Calculated properties

Ag3SbSe3 (R3c) by r2SCAN => mean atomic volume 25.1 Å³ per atom
Y3GeTe2 (P-3m1) by PBEsol => compression modulus 66 GPa